With PET-OMat-S (machine-learned potential), we obtain for CoNi3Ga4Ge4 (cobalt nickel gallium germanide) in I-42m (-3.6% uniaxial strain along [110]) a lowest optical-branch frequency at the BZ center (negative for an imaginary mode) of 77.57 cm^-1. Calculations on MnSc2CrO6 (manganese scandium chromium oxide) in P21/c with r²SCAN+U yield a volume of 10 Å³ per atom. Calculations on Li2SrPaF8 (lithium strontium protactinium fluoride) in I-4 with r²SCAN shifted to the HSE06 gap yield a photon energy hν at the 1 per micron onset of direct absorption of 4.02 eV, a calculated absorption edge offset above Eg of 0.65 eV, a photon energy hν at the 10 per micron onset of direct absorption of 6.05 eV, a direct absorption coefficient at 589 nm of 0.00 per μm and an ideal solar cell efficiency η (thickness L = 0.5 μm, direct absorption) of 0.2 %. Calculations on Tl2MnIn2Cl6 in C2/m with HSE06 yield a calculated Eg of 2.5 eV. Calculations on K2Cr2US6 (potassium chromium uranium sulfide) in C2/m with r²SCAN yield an electron DOS effective mass of 1.5 m₀, an effective density of states at the conduction band edge at room temperature of 4.4e+19 cm⁻³, an energy of the next same-spin conduction band above the lowest conduction band of 0.43 eV, a separation between the spin-up and spin-down conduction band minima of 0.93 eV, a valence-band hole effective mass of 5.5 m₀ and a density of states effective mass of holes of 6.8 m₀. Calculations on K2PdP2 in Cmcm with the Bethe-Salpeter equation for an X-ray absorption spectrum (on r²SCAN's bands) yield a BSE absorption cross-section at the first P K-edge peak of 0.33 Mb. Calculations on ordered Mg0.25Zn0.5Cd0.25S0.75Se0.25 in Cm with HSE06 (remark: doubtful: it includes the strain energy of another functional's geometry) yield a mixing energy relative to MgCd3S3Se and MgZn3S3Se in the Cm structure of 11.85 meV/atom. With PBEsol, we obtain for BaZrAs2 (barium zirconium arsenide) in P63/mmc a density of states within about 0.4 eV of the Fermi energy of 0.233 states/eV per atom.